Computed values

At the rVV10 level, triclinic C52H46O4 (P-1) (pressurized to 4 GPa) shows a longest distance from H to its first shell of neighbours of 1.104 Å and a change in volume of -14.57 %.
According to r²SCAN+D3(BJ), orthorhombic benzene (C6H6) ((010)-plane biaxial strain: +1.5%) has a longest distance from H to its first shell of neighbours of 1.084 Å and a strain normal to the (010) plane of -1.494 %.